Within r2SCAN meta-GGA, V2MnSi6 in C222 is found to have a net magnetic moment μ of 0.11 Bohr magnetons per atom.